Simulation summary

1. monoclinic IrSbSe$_{4}$ (space group C2/m): r²SCAN+rVV10 energy above hull 0.0 meV/atom, cohesive energy 3.89 eV/atom, density 7.30 g/cm³, formation energy with spin-orbit coupling -0.357 eV/atom